First-principles data

Formula; Space group; Theory; Formation energy [eV/atom]
Be₆B; R3̄; DFT-r2SCAN; 0.3